Simulation summary

Formula & Space group & System & Method & Bulk elastic modulus [GPa] \\
\hline
Hf₄ZnInN₂ & P-6m2 & - & r2SCAN & 156 \\
CeFeB₄ & Pbam & - & r2SCAN & 191 \\
Ca₅Mg₄In₄ & I4/m & - & r2SCAN & 36 \\
Ir₂Rh₄Al₃Ga₃ & Pmmm & 1/1 SL & PET-OMat-S (machine-learned potential) & 194 \\